Calculated properties

[r²SCAN] La₂RhIrGe₂ in Pmc2₁, orthorhombic: mean Bader charge (La) = 1.43 e, mean Bader charge (Rh) = -0.98 e, mean Bader charge (Ir) = -1.32 e, mean Bader charge (Ge) = -0.28 e
[r²SCAN] TiV₅Ga₂ in P-4m2, tetragonal: mean Bader charge (Ti) = 0.97 e, mean Bader charge (V) = 0.33 e, mean Bader charge (Ga) = -1.30 e
[r²SCAN] CuAu₆Sb in P4/mmm, tetragonal: mean Bader charge (Cu) = 0.45 e, mean Bader charge (Au) = -0.17 e, mean Bader charge (Sb) = 0.56 e
[r²SCAN] LaMg₃Cu₈ in R3m, rhombohedral: mean Bader charge (La) = 1.20 e, mean Bader charge (Mg) = 1.52 e, mean Bader charge (Cu) = -0.72 e
[r2SCAN+U] ScZrV₂O₆ in P1, triclinic: mean Bader charge (Sc) = 2.09 e, mean Bader charge (Zr) = 2.62 e, mean Bader charge (V) = 1.76 e, mean Bader charge (O) = -1.37 e
[r²SCAN] RhPt3 in P4/mmm: mean Bader charge (Rh) = 0.26 e, mean Bader charge (Pt) = -0.09 e
[r²SCAN] BaCu₃Ge₂ in C2/m, monoclinic: mean Bader charge (Ba) = 1.22 e, mean Bader charge (Cu) = -0.08 e, mean Bader charge (Ge) = -0.49 e
[r²SCAN] SrAgZnF₆ in C2/c, monoclinic: mean Bader charge (Ag) = 1.26 e, mean Bader charge (Sr) = 1.75 e, mean Bader charge (Zn) = 1.51 e, mean Bader charge (F) = -0.75 e
[r²SCAN] LaCeNiSe₄ in P2₁/m, monoclinic: mean Bader charge (La) = 1.84 e, mean Bader charge (Ce) = 1.78 e, mean Bader charge (Ni) = 0.32 e, mean Bader charge (Se) = -0.99 e
[r²SCAN] CaGd2Cu2Al7 in R-3m: mean Bader charge (Ca) = 1.36 e, mean Bader charge (Gd) = 1.17 e, mean Bader charge (Cu) = -1.74 e, mean Bader charge (Al) = -0.03 e
[r²SCAN] Y₃PdAl₃Sn₂ in P-62m, hexagonal: mean Bader charge (Y) = 1.57 e, mean Bader charge (Pd) = -2.56 e, mean Bader charge (Al) = 0.61 e, mean Bader charge (Sn) = -2.00 e
[r²SCAN] SrMg₄AgIn₂ in R-3m, rhombohedral: mean Bader charge (Sr) = 1.27 e, mean Bader charge (Mg) = 1.32 e, mean Bader charge (Ag) = -2.09 e, mean Bader charge (In) = -2.24 e
[r²SCAN] full-Heusler ScPd₂Sn: mean Bader charge (Sc) = 1.63 e, mean Bader charge (Pd) = -0.90 e, mean Bader charge (Sn) = 0.17 e
[r2SCAN+rVV10] La₆Sb₅S in C2/m, monoclinic: mean Bader charge (La) = 1.60 e, mean Bader charge (Sb) = -1.63 e, mean Bader charge (S) = -1.46 e
[r²SCAN] CsMoF₇ in Pa-3, cubic: mean Bader charge (Cs) = 0.97 e, mean Bader charge (Mo) = 3.23 e, mean Bader charge (F) = -0.60 e
[r²SCAN] Rh5Ga4Al in P4/mmm: mean Bader charge (Rh) = -0.95 e, mean Bader charge (Ga) = 0.66 e, mean Bader charge (Al) = 2.09 e
[r2SCAN+rVV10] Cs3InBr6 in P42/m: mean Bader charge (Cs) = 0.85 e, mean Bader charge (In) = 1.54 e, mean Bader charge (Br) = -0.68 e
[r²SCAN] V₈Ga₂Al in C2/m, monoclinic: mean Bader charge (V) = 0.25 e, mean Bader charge (Ga) = -0.98 e, mean Bader charge (Al) = -0.07 e
[r²SCAN] Ni₁₂As₅ in I4/m, tetragonal: mean Bader charge (Ni) = 0.11 e, mean Bader charge (As) = -0.26 e
[r²SCAN] Pd₈Al₂Sn in C2/m, monoclinic: mean Bader charge (Pd) = -0.58 e, mean Bader charge (Al) = 1.93 e, mean Bader charge (Sn) = 0.79 e
[r²SCAN] IrTaO4 in I41md: mean Bader charge (Ir) = 1.57 e, mean Bader charge (Ta) = 2.97 e, mean Bader charge (O) = -1.14 e
[r²SCAN] TmTiO3Cl in C2/m: mean Bader charge (Tm) = 2.21 e, mean Bader charge (Ti) = 2.34 e, mean Bader charge (O) = -1.26 e, mean Bader charge (Cl) = -0.77 e
[r2SCAN+rVV10] K6PbI8 in Fm-3m: mean Bader charge (K) = 0.83 e, mean Bader charge (Pb) = 1.02 e, mean Bader charge (I) = -0.75 e
[r2SCAN+rVV10] Cs₃YU₂Te₆ in C2/m, monoclinic: mean Bader charge (Cs) = 0.75 e, mean Bader charge (Y) = 1.88 e, mean Bader charge (U) = 1.73 e, mean Bader charge (Te) = -1.27 e